DFT results

Ca3Ta4O12F2 (R-3m); Meep, on r2SCAN with the gap of HSE06; efficiency of one zone of a flat lens at a wavelength of 365 nm 61 %